[DFT-r2SCAN] PtMnSrO6 in No. 149: mean-field estimate of the ordering temperature = 568 K, Curie–Weiss θ = -531 K, maximum magnon velocity v_max = 15 km s⁻¹, smallest spin wave velocity = 2.7 km s⁻¹
[DFT-r2SCAN] MoMnSe4 in No. 8: mean-field estimate of the ordering temperature = 776 K, Curie–Weiss θ = -275 K, bandwidth of the spin-wave dispersion = 393 meV, maximum magnon velocity v_max = 76 km s⁻¹, smallest spin wave velocity = 26 km s⁻¹
[DFT-r2SCAN] Fe2LuO4 in No. 6: mean-field estimate of the ordering temperature = 840 K, Curie–Weiss θ = 29 K
[DFT-r2SCAN] NaBaCrH6 in F-43m: mean-field estimate of the ordering temperature = 2.4 K, Curie–Weiss θ = -7.2 K, bandwidth of the spin-wave dispersion = 0.83 meV, maximum magnon velocity v_max = 0.49 km s⁻¹
[DFT-r2SCAN] V2Mn in I4/mmm (remark: The state that began with all its spins parallel has lost its moments, and lies 1.8 meV per spin above this order in r2SCAN, which is far less than parallel spins do in the model. So its spins don't follow the model, and none of these values can be relied on): mean-field estimate of the ordering temperature = 934 K, Curie–Weiss θ = -3350 K